r2SCAN predicts that Sn$_{2}$SrZn$_{2}$ (space group I4/mmm) has an average Sr Bader charge of 1.40 e, an average Zn Bader charge of -0.26 e and an average Sn Bader charge of -0.44 e.
r2SCAN predicts that C$_{2}$Hf$_{3}$Rh$_{2}$ (space group I4/mmm) (remark: metallic, and in good metals electrons carry most of the heat) has a B/G of 1.85, a longitudinal acoustic velocity of 5.44 km/s, a transverse wave speed c$_{T}$ of 3.05 km/s, an average elastic wave velocity v$_{m}$ of 3.39 km/s, a Debye temperature (Θ$_{D}$) of 417 K and a κ$_{ph}$,min of 1.1 W/mK.
r²SCAN+rVV10 predicts that CaTe$_{3}$Y$_{2}$ (space group Immm) has an electric field gradient (EFG) V$_{zz}$ at calcium nuclei of -0.40 ×10²¹ V/m², an asymmetry parameter of the electric field gradient at Ca of 0.20, a modulus of the calcium nuclear quadrupole coupling e²Qq/h of 0.395 MHz, a Ca NQR frequency ν$_{NQR}$ (highest line) of 0.084 MHz, an electric field gradient (EFG) V$_{zz}$ at yttrium nuclei of 0.73 ×10²¹ V/m² and an asymmetry parameter of the electric field gradient at Y of 0.51.
r2SCAN predicts that a zinc-on-silver substitution (site 2 of 2) in Ag$_{2}$Cl$_{6}$PbSn (space group R3) (25% Zn) (remark: doubtful: the moment doesn't fit the electron count, so bands are partly filled on this k-mesh) has a total spin moment m$_{s}$ of the cell of 0.553 μ_B and a max. atomic spin moment m$_{s}$ of 0.112 μ_B.